| Formula | Symmetry | Method | Result |
|---|---|---|---|
| BaPtAuBi2 | P21/m | r2SCAN+rVV10 | 6s orbital population per Bi atom (occupied states) 1.8; bismuth 6s band centre (filled states only, Fermi level at zero) -11.12 eV; 6p orbital population per Bi atom (occupied states) 3.7; bismuth 6p band centre (filled states only, Fermi level at zero) -3.16 eV |
| C14H14ClN3O2 | P2_1 | r2SCAN+rVV10 | 2p orbital population per C atom (occupied states) 2.8; occupied C 2p band center relative to the valence band maximum -4.85 eV; 1s orbital population per H atom (occupied states) 0.7; occupied H 1s band center relative to the valence band maximum -5.24 eV; 2p orbital population per O atom (occupied states) 4.5; occupied O 2p band center relative to the valence band maximum -3.45 eV |
| Y4CI5 | C2/m | r2SCAN+rVV10 | 4d orbital population per Y atom (occupied states) 2.1; 2p orbital population per C atom (occupied states) 3.3; carbon 2p band centre (filled states only, Fermi level at zero) -2.55 eV; 5p orbital population per I atom (occupied states) 5.2; iodine 5p band centre (filled states only, Fermi level at zero) -4.61 eV |
| NiSc2N2 | I4/mmm | r2SCAN | 3d orbital population per Ni atom (occupied states) 8.7; nickel 3d band centre (filled states only, Fermi level at zero) -1.62 eV; 3d orbital population per Sc atom (occupied states) 1.5; scandium 3d band centre (filled states only, Fermi level at zero) -3.12 eV; 2p orbital population per N atom (occupied states) 4.3; nitrogen 2p band centre (filled states only, Fermi level at zero) -3.83 eV |
| La3Pd2In9 | Immm | r2SCAN | 5s orbital population per In atom (occupied states) 1.0; indium 5s band centre (filled states only, Fermi level at zero) -6.04 eV; 5p orbital population per In atom (occupied states) 2.1; indium 5p band centre (filled states only, Fermi level at zero) -2.91 eV |
| In4SnSe7 | Pc | r2SCAN+rVV10 | 4p orbital population per Se atom (occupied states) 4.5; occupied Se 4p band center relative to the valence band maximum -2.08 eV |
| Rb2TaNiSe4 | Fddd | r2SCAN+rVV10 | 4p orbital population per Rb atom (occupied states) 6.0; occupied Rb 4p band center relative to the valence band maximum -11.34 eV; 3d orbital population per Ni atom (occupied states) 8.7; occupied Ni 3d band center relative to the valence band maximum -1.66 eV; 5d orbital population per Ta atom (occupied states) 3.9; 4p orbital population per Se atom (occupied states) 4.7 |
| ZnGa8Al5 | I-4 | r2SCAN | 3d orbital population per Zn atom (occupied states) 10; zinc 3d band centre (filled states only, Fermi level at zero) -7.71 eV; 4s orbital population per Ga atom (occupied states) 1.2; gallium 4s band centre (filled states only, Fermi level at zero) -6.09 eV; 4p orbital population per Ga atom (occupied states) 2.1; gallium 4p band centre (filled states only, Fermi level at zero) -4.12 eV |